{"formula": "cubic sodium sulfide", "xc": "MS2", "compression modulus [GPa]": 30, "observed": "bulk modulus 49.4 GPa (antifluorite, isothermal, literature value used as model input)"}